DFT results

Compound	Symmetry	Theory	Nearest neighbours (Mn–Mn) [Å]	Nearest neighbours (Mn–Si) [Å]	Nearest neighbours (La–Si) [Å]
Mn2LaSi	R3m	r²SCAN	2.46	2.53	3.19